Simulation summary

crystal  theory  interface energy [J/m²]
NiGe on N-terminated diamond(001)  DFT-r2SCAN  3.53
Pt2Si on AlGaN2(000-1)  DFT-r2SCAN  1.86
NiB on Cd2SeTe(001)  DFT-r2SCAN  1.02
ScNiGa2 on AlGaN2(000-1)  DFT-r2SCAN  0.33
Ho on AlP(001)  DFT-r2SCAN  -2.40
CaAg on ZnSe(001)  DFT-r2SCAN  -1.99
ScRe2 on ZnO(0001)  DFT-r2SCAN  -4.19
Pd on 6H-SiC(0001)  DFT-r2SCAN  -0.95